- TcMnF6 (Fm-3m), no spin: LDA+U (remark: doubtful: it includes the strain energy of another functional's geometry) energy relative to the FM-initialized state 3720 meV per Mn atom